PuPbKBr₆ in P4₂nm, no. 102 / r2SCAN+U / magnetisation: 0.17 T
SnCuY in Pnma, no. 62 / DFT-r2SCAN / mean interband ε2 from 800 to 2500 nm: 23